Ca₄MgAl₂Si₃O₁₄ (P1), electron carriers / r2SCAN+SOC / Seebeck coefficient at 600 K (doping 1e+18 per cm³) -490 μV/K / Seebeck coefficient at 600 K (doping 1e+19 per cm³) -295 μV/K / Seebeck coefficient at 600 K (doping 1e+20 per cm³) -122 μV/K
cubic diterbium trioxide / DFT (r2SCAN) / rms displacement along one axis at 0 K (Tb) 0.029 Å / rms displacement along one axis at 0 K (O) 0.054 Å